crystal & symmetry & method & result \\
\hline
ScS & P6_3/mmc, #194 & DFT-PBEsol & cell volume V 69.42 Å³; number of formula units Z 2; volume per atom 17.36 Å³ \\
Sn3Te & I-4, #82 & DFT-PBEsol & cell volume V 904.4 Å³; number of atoms in the cell 32 \\
Au3TaS4 & P-43m & DFT-r2SCAN & cell volume V 208.8 Å³; number of formula units Z 1; volume per atom 26.10 Å³ \\
Mn2N & Pnnm, #58 & PET-OMat-S (machine-learned potential) & cell volume V (6 atoms) 58.64 Å³; volume per atom 9.773 Å³ \\
Sn2GeC & Pmm2, #25 & DFT-PBEsol & cell volume V (4 atoms) 84.30 Å³ \\
TaNiP2 & Pnma, #62 & DFT-PBE & cell volume V 221.3 Å³; number of atoms in the cell 16 \\
Co3PdNi2 & P3m1 & revPBE & cell volume V 72.20 Å³; number of formula units Z 1; volume per atom 12.03 Å³ \\
LaAg2Al2 & I4/mmm, #139 & DFT-PBEsol & cell volume V 209.0 Å³; number of atoms in the cell 10 \\